Computed values

SevenNet-l3i5 (machine-learned potential) predicts that Zr2VN3 (space group Immm) has a conventional cell volume of 134.8 Å³ and a number of atoms in the cell of 12.
DFT-r2SCAN gives TiMnCo4Ge2 (space group P4/mmm) a conventional cell volume (8 atoms) of 95.04 Å³ and a volume per atom of 11.88 Å³.
SG4 gives In4PBi3 (space group P-43m) a conventional cell volume (8 atoms) of 274.4 Å³.
DFT-HSE06 gives anatase TiO2 (space group I41/amd) a conventional cell volume of 135.6 Å³ and a number of atoms in the cell of 12.
DFT-r2SCAN predicts that U2GeO2 (space group P-3m1) has a conventional cell volume (Z = 1) of 92.00 Å³.
r2SCAN+U predicts that Re2SiO6 (space group P-31m) has a conventional cell volume (Z = 1) of 82.80 Å³ and a volume per atom of 9.200 Å³.
DFT-PBE gives Ga2PAs (space group P3m1) a conventional cell volume of 89.05 Å³ and a number of formula units Z of 1.
PET-OMat-S (machine-learned potential) predicts that Cd4Zn3Te7 (space group R3m) has a conventional cell volume (hexagonal axes) of 1402 Å³ and a number of atoms in the cell of 42.